DFT results

DFT (r2SCAN) run on NaCuTiO3 [Pnma] finished: average volume of sodium atoms by Bader partitioning = 8.5 Å3, average volume of copper atoms by Bader partitioning = 16.1 Å3, average volume of titanium atoms by Bader partitioning = 7.1 Å3, average volume of oxygen atoms by Bader partitioning = 14.0 Å3
r2SCAN+U run on BaNi2TiO6 [I4/mcm] (remark: the magnetic order is undecided) finished: maximum on-site magnetic moment = 1.11 Bohr magnetons, magnetization = 0.18 T, magnitude of the spin polarisation P at the Fermi energy = 29 %, energy advantage of parallel spin alignment over the best alternative arrangement = 2 meV per magnetic atom